DFT results

r²SCAN+U run on cobalt sulphate (#152) finished: main component Vzz of the EFG tensor at Co = 3.51 ×10²¹ V/m², (Vxx − Vyy)/Vzz at the Co site = 0.83, absolute value of the nuclear quadrupole coupling constant of cobalt = 35.6 MHz, highest zero-field quadrupole resonance frequency of the Co nuclei = 7.06 MHz, main component Vzz of the EFG tensor at S = 0.27 ×10²¹ V/m², (Vxx − Vyy)/Vzz at the S site = 0.62
r2SCAN meta-GGA run on ZrGaGe (zirconium gallium germanide) (#63) finished: main component Vzz of the EFG tensor at Zr = -0.84 ×10²¹ V/m², (Vxx − Vyy)/Vzz at the Zr site = 0.79, absolute value of the nuclear quadrupole coupling constant of zirconium = 3.58 MHz, highest zero-field quadrupole resonance frequency of the Zr nuclei = 0.981 MHz, main component Vzz of the EFG tensor at Ga = -2.98 ×10²¹ V/m², (Vxx − Vyy)/Vzz at the Ga site = 0.35
r²SCAN+rVV10 run on BaCu₂SnSeS₃ (#1) finished: main component Vzz of the EFG tensor at Ba = 6.04 ×10²¹ V/m², (Vxx − Vyy)/Vzz at the Ba site = 0.85, absolute value of the nuclear quadrupole coupling constant of barium = 34.5 MHz, highest zero-field quadrupole resonance frequency of the Ba nuclei = 19.2 MHz, main component Vzz of the EFG tensor at Sn = 3.52 ×10²¹ V/m², (Vxx − Vyy)/Vzz at the Sn site = 0.41
r2SCAN meta-GGA run on Ba2Re6S11 (R-3c) finished: main component Vzz of the EFG tensor at Ba = -5.36 ×10²¹ V/m², (Vxx − Vyy)/Vzz at the Ba site = 0.00, absolute value of the nuclear quadrupole coupling constant of barium = 30.6 MHz, highest zero-field quadrupole resonance frequency of the Ba nuclei = 15.3 MHz, main component Vzz of the EFG tensor at Re = 9.68 ×10²¹ V/m², (Vxx − Vyy)/Vzz at the Re site = 0.64